Calculated properties

Calculations on rhombohedral Li$_{2}$SnF$_{6}$ in R3 (lattice parameters set to Li$_{2}$PbF$_{6}$ values) with TASK yield a calculated band gap of 7.80 eV.
With r2SCAN+rVV10, we obtain for tetragonal RuPdNi$_{2}$ in P4/mmm (lattice parameters set to MnPdNi$_{2}$ values) a calculated band gap of 0.00 eV.